Computed values

HfTeS [P2/m], temperature: 600, doping: 20 by a constant relaxation time in r2SCAN with spin-orbit coupling -> Seebeck coefficient with 10²⁰ electrons per cm³ at 600 K from the bands alone -38 μV/K, Seebeck coefficient with 10²⁰ holes per cm³ at 600 K from the bands alone 13 μV/K